Crystal; Symmetry; Case; Functional; Remark; Result
cubic CaTe2; Pa-3, no. 205; As_Te; HSE06 hybrid DFT; -; "transition level (3+/+) above Ev 0.11 eV; transition level (3+/+) below Ec 2.48 eV; donor level (+/0) above Ev 1.05 eV; donor level (+/0) below Ec 1.54 eV; acceptor level (0/-) above Ev 1.10 eV; acceptor level (0/-) below Ec 1.49 eV"
tetragonal CuIn2PS2; I-4m2, no. 119; S_P; r²SCAN with HSE06 band edges; -; "donor level (+/0) above Ev 0.97 eV; donor level (+/0) below Ec 0.01 eV"
α-zinc metaphosphate; -; O_i; HSE06 hybrid DFT; -; "double donor level (2+/+) above Ev 0.30 eV; double donor level (2+/+) below Ec 6.78 eV; donor level (+/0) above Ev 1.90 eV; donor level (+/0) below Ec 5.18 eV; transition level (0/2-) above Ev 3.33 eV; transition level (0/2-) below Ec 3.75 eV"
Cs3AsS4; Pnma; S on As's site; HSE06 hybrid DFT; -; "donor level (+/0) above Ev 2.42 eV; donor level (+/0) below Ec 1.05 eV; acceptor level (0/-) above Ev 2.46 eV; acceptor level (0/-) below Ec 1.02 eV"
tetragonal PdB2O4; I-42d, no. 122; S_O, Wyck. 16e, frac. coords [0.07, 0.66, 0.25]; HSE06 hybrid DFT; -; "donor level (+/0) above Ev 0.65 eV; donor level (+/0) below Ec 2.27 eV"
cubic trihafnium tetranitride; -; P_N; HSE06 hybrid DFT; -; "transition level (2+/0) above Ev 0.55 eV; transition level (2+/0) below Ec 1.39 eV"
m-zirconium oxide; -; Sc_Zr–Al_Zr; PBE0; the host may rearrange around Al_Zr–Sc_Zr(0); transition level (0/2-) above Ev 1.73 eV
orthorhombic Ca2VO4Cl; Pbcm, no. 57; S_Cl; r²SCAN with HSE06 band edges; -; "acceptor level (0/-) above Ev 2.72 eV; acceptor level (0/-) below Ec 2.21 eV"
Cu2Al2SeS3; C2; F on S's site, site 4c at 0.25 0.27 0.74; r²SCAN with HSE06 band edges; -; "transition level (+/-) above Ev 2.07 eV; transition level (+/-) below Ec 0.78 eV"
SrLaGaO4; I4mm; N on O's site, site 4b at 0 0.5 0.15; HSE06 hybrid DFT; further charges may be stable; "acceptor level (0/-) above Ev 1.93 eV; acceptor level (0/-) below Ec 2.85 eV"
rhombohedral dibismuth tritelluride; -; Te_Bi; r²SCAN+rVV10 with HSE06 band edges; -; "transition level (+/-) above Ev 0.53 eV; transition level (+/-) below Ec 0.32 eV"
orthorhombic HgP2; Pna2_1, no. 33; C_P, 4a site at (0.01, 0.73, 0.15); HSE06 hybrid DFT; -; "transition level (+/-) above Ev 0.29 eV; transition level (+/-) below Ec 1.63 eV"